Computed values

Task: estimate the LDA result for alpha-GeSe (Pnma, #62).
Answer: unit cell volume 174.1 Å³ and number of atoms in the cell 8

Task: estimate the PET-OMat-S (machine-learned potential) result for NiRh3Cu2Al2 (Fmm2).
Answer: unit cell volume (Z = 4) 419.4 Å³ and volume per atom 13.11 Å³